r²SCAN+rVV10 predicts that Sn$_{3}$WO$_{6}$ [C2/c, no. 15] has a unit cell volume of 1299 Å³ and a number of atoms in the cell of 80.